When Ti17Al12 (I-43m) is calculated with r²SCAN, the nearest-neighbour Al–Al distance is 2.57 Å, the d<sub>NN</sub>(Ti–Al) is 2.69 Å and the nearest-neighbour Ti–Ti distance is 2.78 Å.
When PbFCl-type OSZr is calculated with r2SCAN + spin-orbit coupling, the ratio of a-axis electrical conductivity to relaxation time at 600 K without doping is 6.7e-05 ×10¹⁸ per Ω m s, the ratio of a-axis electrical conductivity to relaxation time at 900 K without doping is 0.0054 ×10¹⁸ per Ω m s, the c-axis electrical conductivity per relaxation time σ/τ of the undoped material at 600 K is 3e-05 ×10¹⁸ per Ω m s and the c-axis electrical conductivity per relaxation time σ/τ of the undoped material at 900 K is 0.0023 ×10¹⁸ per Ω m s.
When Al<sub>2</sub>NY<sub>6</sub> (Fm-3m, cubic) is calculated with r²SCAN, the E<sub>form</sub> is -0.6 eV atom⁻¹.
We ran r2SCAN+rVV10 on C5H4O4N2 (P21) and found that its 2p orbital population per N atom (occupied states) is 2.5 and its N 2p-band center vs. VBM (occupied states) is -6.03 eV.
When CuInPt<sub>2</sub> (P4/mmm, tetragonal) is calculated with r²SCAN, the ρ(300 K) is 7 μΩ·cm.
We ran HSE on PS<sub>4</sub>V (C2/m, monoclinic) and found that its theoretical energy gap is 1.9 eV.
We ran vdW-DF-cx on P<sub>2</sub>S<sub>6</sub>Sn (R3, rhombohedral) and found that its E<sub>exf</sub> per unit area is 18.8 meV/Å².
We ran r²SCAN on GeKNO (Pca2<sub>1</sub>, orthorhombic) and found that its elastic tensor component C<sub>44</sub> is 26.6 GPa, its elastic tensor component C<sub>55</sub> is 60.9 GPa and its elastic tensor component C<sub>66</sub> is 18.1 GPa.
When NiSiTa (F-43m, cubic) (P = 20 GPa) is calculated with GGA-PBEsol, the lowest optical-branch frequency at the BZ center (negative for an imaginary mode) is 278.9 cm-1 and the 300 K electron mean free path is 1.908 nm.
When chalcopyrite CuBSe2 (I-42d) is calculated with r²SCAN, the elastic tensor component C<sub>11</sub> is 151 GPa, the elastic tensor component C<sub>12</sub> is 69.9 GPa, the elastic tensor component C<sub>13</sub> is 75.1 GPa, the elastic tensor component C<sub>33</sub> is 139 GPa, the elastic tensor component C<sub>44</sub> is 69.1 GPa and the elastic tensor component C<sub>66</sub> is 73.9 GPa.
We ran PBE0 on Ga<sub>2</sub>S<sub>4</sub>Sr (Fddd, orthorhombic) and found that its high-frequency dielectric constant ε<sub>∞</sub> is 4.64.
We ran r2SCAN+rVV10 on La4Bi3Se (P2/c) and found that its average Bader volume of La is 24.9 Å³, its average Bader volume of Bi is 45.9 Å³ and its average Bader volume of Se is 37.0 Å³.
We ran SG4 on AlCu<sub>9</sub>NiRu (P3m1, trigonal) and found that its mean density of states in a window of roughly ±0.4 eV centred on E<sub>F</sub> is 0.619 states/eV per atom.
When Zr2N2O (I4/mmm) (+1% biaxial strain in the (100) plane) is calculated with LDA, the theoretical energy gap is 1.6 eV.
When WFeRuZn (F-43m) is calculated with r2SCAN + spin-orbit coupling, the Fe orbital magnetic moment (spin quantization axis along c) is 0.092 μB and the orbital magnetic moment of iron with spins along the a axis is 0.073 μB.
We ran r2SCAN + spin-orbit coupling on Y2MgHfO6 (R3) and found that its E<sub>g</sub> (r2SCAN+SOC) is 5.38 eV.
When Fe<sub>7</sub>O<sub>24</sub>P<sub>6</sub> (P-1, triclinic) is calculated with r2SCAN+U, the elastic tensor component C<sub>24</sub> is 1.0 GPa, the elastic tensor component C<sub>25</sub> is -8.1 GPa, the elastic tensor component C<sub>26</sub> is -1.7 GPa, the elastic tensor component C<sub>34</sub> is -6.6 GPa, the elastic tensor component C<sub>35</sub> is -5.0 GPa and the elastic tensor component C<sub>36</sub> is -2.9 GPa.
We ran r²SCAN on CuLiMgS<sub>2</sub> (Pccm, orthorhombic) and found that its S-site V<sub>zz</sub> is -1.93 ×10²¹ V/m², its EFG asymmetry parameter η at the S site is 0.72, its S quadrupolar coupling magnitude is 3.24 MHz and its highest pure quadrupole resonance frequency of sulfur is 1.75 MHz.
When Ba<sub>2</sub>CeP<sub>4</sub>Th (P2/m, monoclinic) is calculated with r2SCAN+rVV10 shifted to the HSE06 gap, the theoretical optical absorption onset relative to E<sub>g</sub> is 0.11 eV, the direct optical absorption onset E<sub>onset</sub> at 10 μm⁻¹ is 1.12 eV, the coefficient of direct absorption for 589 nm light is 31 per μm and the ideal solar cell efficiency for a 0.5 μm thick absorber with direct absorption only is 26.9 %.
We ran r²SCAN on CoPt<sub>6</sub>Rh<sub>2</sub> (C2/m, monoclinic) and found that its abs(m<sub>spin</sub>) on Co (SOC) is 2.28 μB, its abs(m<sub>spin</sub>) on Rh (SOC) is 0.89 μB and its abs(m<sub>spin</sub>) on Pt (SOC) is 0.22 μB.
We ran HISS on AgS<sub>2</sub>Y (P2/m, monoclinic) and found that its theoretical energy gap is 3.4 eV.
We ran r²SCAN on CaLa<sub>2</sub>Y (R-3m, rhombohedral) and found that its modulus of rigidity is 14.6 GPa, its modulus of elasticity is 36.3 GPa, its Poisson ratio (ν) is 0.25, its theoretical density is 4.45 g/cc, its bulk modulus (K) is 23.9 GPa and its A^U is 2.4.
When BrMn<sub>2</sub>O<sub>3</sub> (Pnma, orthorhombic) is calculated with r2SCAN+U, the d<sub>NN</sub>(Mn–O) is 1.88 Å and the d<sub>NN</sub>(Mn–Br) is 2.48 Å.
We ran HSE06 + spin-orbit coupling on electrons in Ag<sub>2</sub>HgSe<sub>4</sub>Sn (Pmn2<sub>1</sub>, orthorhombic) and found that its thermopower at 600 K for a doping level of 1e+18 cm⁻³ is -246 μV/K and its thermopower at 600 K for a doping level of 1e+19 cm⁻³ is -107 μV/K.
We ran r²SCAN on Ti6CoIn2 (P-62m) (remark: With all its spins parallel, the crystal lies 29 meV per spin above this order in r2SCAN, which is far less than in the model. So its spins don't follow the model, and none of these values can be relied on) and found that its Θ<sub>CW</sub> is -121 K.
We ran r2SCAN+rVV10 with HSE06 band edges on Rh(111)/KCl(001) and found that its n-type Schottky barrier is 2.86 eV.
When Ge<sub>2</sub>PdSr (R-3m, rhombohedral) is calculated with r²SCAN, the Sr 4d PDOS at E<sub>F</sub> (states/eV/Sr atom) is 0.33, the Pd 4d PDOS at E<sub>F</sub> (states/eV/Pd atom) is 0.11, the Ge 4s PDOS at E<sub>F</sub> (states/eV/Ge atom) is 0.020 and the Ge 4p PDOS at E<sub>F</sub> (states/eV/Ge atom) is 0.27.
We ran r2SCAN + spin-orbit coupling on B<sub>2</sub>Ir<sub>6</sub>Sn<sub>5</sub> (P-62m, hexagonal) (remark: The undoped crystal's own electrons and holes change the coefficient by 10 μV/K or more up to 10²¹ per cm³ at 300 K, up to 10²¹ at 600 K and up to 10²¹ at 900 K, and the second set's often at heavier doping and lower temperature too. Those values, of which some even have their sign reversed, hang on the overlap, and on giving electrons and holes the same relaxation time. r2SCAN can close a real gap. HSE06 gives these bands no gap) and found that its intrinsic S<sub>aa</sub>(300 K) is -5 μV/K, its intrinsic S<sub>aa</sub>(600 K) is -1 μV/K, its intrinsic S<sub>aa</sub>(900 K) is 2 μV/K, its undoped thermopower at 300 K with ∇T along c is -4 μV/K, its undoped thermopower at 600 K with ∇T along c is 3 μV/K and its undoped thermopower at 900 K with ∇T along c is 11 μV/K.
We ran r²SCAN on BaSrCa4Ru8Si8 (P4mm) and found that its total magnetic moment per atom is 0.0 Bohr magnetons per atom.
When HfMn (Fd-3m, cubic) is calculated with r²SCAN, the E<sub>form</sub> is -0.1 eV atom⁻¹.
When Na<sub>3</sub>Ni<sub>2</sub>O<sub>6</sub>Sc (C2/m, monoclinic) is calculated with HSE, the largest sphere-integrated Ni moment magnitude is 0.93 μB and the largest sphere-integrated O moment magnitude is 0.12 μB.
When a self-trapped hole in zircon-type O<sub>4</sub>PSc (I4<sub>1</sub>/amd, tetragonal) is calculated with r²SCAN, the stabilisation energy of the self-trapped state is 0.40 eV, the trap level above the valence band edge is 1.37 eV, the structural distortion energy ΔE<sub>dist</sub> is 0.97 eV and the activation energy for hopping is 0.13 eV.